{"compound": "orthorhombic AlNi6B3", "space_group": "Cmc21", "method": "DFT-r2SCAN", "worst-axis resistivity scaling figure of merit ρ0 × λ [×10⁻¹⁶ Ω m²]": 20.8}
{"compound": "monoclinic Ni7Fe5(312) slab", "space_group": "C2/m", "system": "Ni7Fe5 termination above Ni7Fe5", "method": "DFT-r2SCAN", "surface energy σ [J m⁻²]": 2.2}